Computed values

- AcSCl (P2_1/c): r²SCAN+rVV10 conduction-band density-of-states effective mass 5.4 m_0, electron effective density of states (Nc) at 300 K 3.2e+20 cm⁻³, ΔE to next CB 0.00 eV, mh 1.3 m_0, hole density-of-states effective mass 5.9 m_0, effective density of states in the valence band at 300 K 3.6e+20 cm⁻³